[AM05] LiYTe2 (I41/amd): cell volume (16 atoms) = 445.3 Å³
[DFT (PBEsol)] SrMg2As2 (P-3m1): cell volume = 123.1 Å³, number of formula units Z = 1, volume per atom = 24.62 Å³
[DFT (PBE)] orthorhombic CsYCdTe2Se (Cmcm): cell volume = 874.6 Å³, number of atoms in the cell = 24, volume per atom = 36.44 Å³
[EAM (force field)] L21 ZrNi2Al: cell volume (16 atoms) = 236.2 Å³
[DFT (r2SCAN)] Ca2LaGa4 (Immm): cell volume (14 atoms) = 354.9 Å³, volume per atom = 25.35 Å³
[DFT (r2SCAN)] trigonal AuAgCuIn (P3m1): cell volume (4 atoms) = 69.91 Å³
[DFT (r2SCAN)] tetragonal CrRhPt (I4mm): cell volume (Z = 2) = 83.88 Å³
[DFT (r2SCAN)] monoclinic KUO2(NO3)3 (C2/c): cell volume (64 atoms) = 925.4 Å³
[DFT (PBE)] cubic MgCr2O4 (Fd-3m): cell volume (56 atoms) = 590.8 Å³
[DFT (PBEsol)] Sn3PdNi12 (P4/mmm): cell volume = 195.2 Å³, number of atoms in the cell = 16, volume per atom = 12.20 Å³
[N12] defect chalcopyrite ZnAl2Te4: cell volume = 422.9 Å³, number of atoms in the cell = 14
[DFT (r2SCAN)] tetragonal K2SrWO5 (P4mm): cell volume = 140.0 Å³, number of formula units Z = 1
[PET-OMat-S (machine-learned potential)] β-V2N (P-31m): cell volume (Z = 3) = 94.97 Å³
[PW91] tetragonal GaAlSb2 (P-4m2): cell volume = 119.7 Å³, number of formula units Z = 1, volume per atom = 29.92 Å³
[optPBE-vdW] orthorhombic Ti6Cd2Cu (Fmmm): cell volume (Z = 4) = 631.5 Å³, volume per atom = 17.54 Å³
[PET-OMat-S (machine-learned potential)] tetragonal NdCo2As2 (I4/mmm): cell volume (10 atoms) = 167.7 Å³, volume per atom = 16.77 Å³